First-principles data

| Formula | Method | Conduction-band Fröhlich electron–phonon coupling constant | Binding energy of the electron polaron [meV] | Effective mass of the electron polaron [m0] | Hole Fröhlich coupling constant | Average LO phonon energy [meV] |
|---|---|---|---|---|---|---|
| ClGa3Li4O12Si3 sodalite | r2SCAN meta-GGA | 2.20 | 160 | 0.79 | 9.85 | 71 |